## vanadium titanium telluride (VTi3Te8) [R-3m]
r²SCAN+rVV10 results
total spin moment: 1.50 μB per formula unit

## intermetallic PtAg2 [P-3m1]
DFT (r2SCAN) results
total spin moment: 0.00 μB per formula unit

## alpha-Sr2VO4 [I4/mmm]
DFT (LDA) results
remark: other calculations of this phase find no net moment
total spin moment: 0.79 μB per formula unit

## intermetallic ErNb [P-6m2]
DFT (PBEsol) results
remark: another spin order may be lower
total spin moment: 2.62 μB per formula unit